With r2SCAN, we obtain for Sr2MgIn3 (Cm) a conventional cell volume of 361.1 Å³ and a number of atoms in the cell of 12. With vdW-DF2, we obtain for Mo3 Nb1 Se2 Te6 (P3m1) a unit cell volume of 341.2 Å³ and a number of formula units Z of 1.